DFT results

Task: estimate the HSE result for cubic cobaltous oxide (space group #225).
Answer: unit-cell volume 76.80 Å³ and number of atoms in the cell 8

Task: estimate the r²SCAN result for SnCu3 (space group #139).
Answer: volume of the unit cell 112.0 Å³ and number of atoms in the cell 8

Q: What does PET-MAD-S 1.6 (machine-learned potential) give for ordered Sn0.125Si0.375Ge0.5 (space group #8)?
A: The cell volume V is 738.7 Å³, the number of atoms in the cell is 32 and the volume per atom is 23.08 Å³.

Q: What does r2SCAN+rVV10 give for LiKSe (space group #129)?
A: The unit cell volume (Z = 2) is 143.5 Å³.

Q: What does SevenNet-0 (machine-learned potential) give for ScNaSSe (space group #160)?
A: The unit-cell volume (hexagonal axes, Z = 3) is 262.3 Å³ and the volume per atom is 21.86 Å³.

Task: estimate the PET-MAD-S 1.6 (machine-learned potential) result for Cu3YSi2 (space group #65).
Answer: volume of the conventional unit cell (12 atoms) 174.9 Å³

Task: estimate the GFN1-xTB (tight binding) result for Al4PAs2Sb (space group Amm2).
Answer: unit cell volume 358.3 Å³ and number of formula units Z 2

Q: What does rev-vdW-DF2 give for HgS (space group P3121)?
A: The unit cell volume (6 atoms) is 128.0 Å³.

Q: What does GGA-PBEsol give for PbMg8Ge3 (space group #221)?
A: The unit cell volume is 271.8 Å³, the number of atoms in the cell is 12 and the volume per atom is 22.65 Å³.

Task: estimate the r2SCAN+rVV10 result for Co2Au2Se5 (space group P63/mmc).
Answer: cell volume V (Z = 2) 339.7 Å³

Q: What does LAK give for ZnKP (space group #194)?
A: The volume of the conventional unit cell is 147.6 Å³ and the number of atoms in the cell is 6.

Task: estimate the r2SCANh result for SnMgP2 (space group #65).
Answer: volume of the unit cell (16 atoms) 419.2 Å³ and volume per atom 26.20 Å³

Task: estimate the r²SCAN result for RuSr4O6 (space group #167).
Answer: unit cell volume (hexagonal axes, 66 atoms) 981.8 Å³

Task: estimate the r²SCAN result for WLa2N4 (space group #70).
Answer: unit cell volume 955.1 Å³, number of formula units Z 8 and volume per atom 17.06 Å³

Q: What does DFT-LDA give for HgCu2SiSSe3 (space group #8)?
A: The unit cell volume is 332.1 Å³ and the number of formula units Z is 2.

Q: What does GGA-PBE give for Al3Pt5 (space group #55)?
A: The unit cell volume is 237.9 Å³ and the number of atoms in the cell is 16.